First-principles data

We ran r2SCAN+U on orthorhombic NaCrHfO4 [Imma, #74] and found that its cell volume is 345.5 Å³ and its number of atoms in the cell is 28. When hexagonal Ni4CdGe [P-6m2, #187] is calculated with PET-OMat-S (machine-learned potential), the cell volume is 77.19 Å³ and the number of formula units Z is 1. When cubic RbClO4 [F-43m] is calculated with r2SCAN, the cell volume is 441.6 Å³ and the number of formula units Z is 4. When rhombohedral ZnCdHfGeO6 [R3, #146] is calculated with PET-OMat-S (machine-learned potential), the cell volume (hexagonal axes, Z = 3) is 341.6 Å³ and the volume per atom is 11.39 Å³. When ferroelectric monopotassium phosphate is calculated with r2SCAN+rVV10, the cell volume (Z = 8) is 752.0 Å³ and the volume per atom is 11.75 Å³. When orthorhombic WMo [Cmmm, #65] is calculated with SevenNet-l3i5 (machine-learned potential), the cell volume is 64.34 Å³ and the number of formula units Z is 2. We ran r2SCAN on LaNb2O6 [C2/m] and found that its cell volume is 256.4 Å³ and its number of formula units Z is 2. We ran PBEsol on manganosite (manganese monoxide) and found that its cell volume (Z = 4) is 83.12 Å³. We ran PBEsol on orthorhombic NiFe [Cmmm, #65] and found that its cell volume is 129.6 Å³ and its number of atoms in the cell is 12. When tetragonal Ga2Ge [I4/mcm, #140] is calculated with PBEsol, the cell volume is 226.3 Å³, the number of formula units Z is 4 and the volume per atom is 18.86 Å³. When MoWN2 [P3m1] is calculated with r2SCAN, the cell volume (16 atoms) is 160.2 Å³. When orthorhombic Ti4MoCo [Cmmm, #65] is calculated with r2SCAN, the cell volume (Z = 2) is 187.4 Å³ and the volume per atom is 15.62 Å³. When triclinic InGa3Al2P2As4 [P1, #1] is calculated with PBEsol, the cell volume is 272.0 Å³ and the number of atoms in the cell is 12. When tetragonal Mn5AgAs2 [P4/nmm, #129] is calculated with r2SCAN+rVV10, the cell volume (Z = 2) is 250.4 Å³. When monoclinic C5H5Cl3Ti [P21/m, #11] is calculated with rVV10, the cell volume (Z = 2) is 390.4 Å³. We ran r2SCAN on rhombohedral CuGe64 [R-3m, #166] and found that its cell volume (hexagonal axes, 195 atoms) is 4436 Å³.